Simulation summary

scheelite erbium orthovanadate was studied in r2SCAN, where its electron mass (in the ab plane) equals 2.2 m_e and its electron mass (along c) equals 9.3 m_e.

MgHf2Rh2 in P4/mbm was studied in r2SCAN, where its states at the Fermi level equals 0.59 per eV per atom.

Within r2SCAN, SrAgSn in Pnma is found to have a resistivity times mean free path along worst axis of 34.7 ×10⁻¹⁶ Ω m².

lithium yttrium borohydride in P-42m, No. 111 was studied in HSE06, where its computed least direct gap equals 7.24 eV and its computed band gap with spin-orbit coupling equals 6.93 eV.

Within r2SCAN shifted to the HSE06 gap, BaAl4S7 in Pmn2_1, No. 31 is found to have a refractive index at 589 nm (along a) of 2.23, a refractive index at 589 nm (along b) of 2.21 and a refractive index at 589 nm (along c) of 2.21.

Within r2SCAN, Ti2Sn in I4/mmm, No. 139 is found to have a computed band gap of 0.00 eV.

The gallium vacancy (VGa) in amorphous gallium-oxygen (40 at.% Ga and 60 at.% O) (site-to-site average) was studied in HSE06 (remark: this method failed its lab check; a learned potential made the glass), where its effective correlation energy U (charge -2) equals -0.46 eV.

LiCa2NSe in P4/mmm, No. 123 (in the LiCa2NTe lattice) was studied in PBEsol, where its computed smallest direct gap equals 0.844 eV.

Within r2SCAN+rVV10, BiIBr4 in C2/c, No. 15 is found to have a hole density of states mass of 1.7 m_e, an effective density of valence states at 300 K of 5.5e+19 per cm³ and a distance to the next valence band of 0.27 eV.

Within r2SCAN, the (102) surface of Zr2Zn3Al in Pmm2 is found to have a surface energy of 1.63 J/m2.

Within r2SCAN, the (011) surface of Ba6Bi6O17 in Immm is found to have a surface energy of 0.24 J/m2.

LiAuC2 in P-6m2 was studied in PET-MAD-S 1.6 (machine-learned potential), where its lowest optical phonon at the zone centre (negative if imaginary) equals 140.5 cm⁻¹.

The (100) surface of rubidium tetrathiomolybdate in Pnma, No. 62 (top layer S, then Rb, from the bulk band edges) was studied in r2SCAN+rVV10, where its surface electron affinity equals 3.56 eV.

Within HSE06, an oxygen–hydrogen defect pair (O_S–H_i) in 2H-tungsten disulfide (remark: at or just beyond a band edge in HSE06) is found to have a transition level above valence band (0/-1) of 1.51 eV and a transition level below conduction band (0/-1) of 0.00 eV.

The (101) surface of Cu2InGaTe4 in I-42m, No. 121 (top layer In, then Te, from the bulk band edges) was studied in r2SCAN+rVV10, where its surface electron affinity equals 4.43 eV.

Lu(BH4)3 in Fm-3c, No. 226 was studied in r2SCAN, where its field gradient's asymmetry (H) equals 0.23, its quadrupole coupling size (H) equals 0.119 MHz and its highest NQR line (H) equals 0.096 MHz.